{"formula": "NiAu2F8", "sg": "C2", "xc": "r²SCAN+U+rVV10", "Néel temperature TN [K]": 2.1, "T_MFA [K]": 3.1, "ΘCW [K]": -1.5, "energy span of the magnon dispersion [meV]": 1.0, "maximum magnon velocity [km/s]": 0.49, "lowest magnon velocity [km/s]": 0.14}